We ran r2SCAN meta-GGA on Cl solute in Ru at 400 K and found that its segregation free energy at grain boundaries (ΔF_seg) is -1.812 eV, its ΔE_seg (deepest site) is -2.035 eV and its ΔV per solute atom is 3.781 Å^3.

We ran r2SCAN meta-GGA on H solute in Al at 600 K and found that its segregation free energy at grain boundaries (ΔF_seg) is -0.218 eV, its ΔE_seg (deepest site) is -0.359 eV and its ΔV per solute atom is 4.23 Å^3.

We ran r2SCAN meta-GGA on Bi in Al at 750 K and found that its segregation free energy at grain boundaries (ΔF_seg) is -1.05 eV, its ΔE_seg (deepest site) is -1.46 eV and its ΔV per solute atom is 19.3 Å^3.

When I in Ru at 450 K is calculated with r2SCAN meta-GGA, the segregation free energy at grain boundaries (ΔF_seg) is -1.461 eV, the ΔE_seg (deepest site) is -1.673 eV and the ΔV per solute atom is 7.197 Å^3.